We ran HSE06 on Sn substituting for In in indium monophosphide and found that its total magnetization for charge state q = +1 is 0 μB.

When a pair made of Ge at a substitutional site and Sn at a substitutional site in diamond (carbon) is calculated with HSE06 (remark: Ge_C–Sn_C(+2) may not be converged), the total magnetization for charge state q = +2 is 0 μB.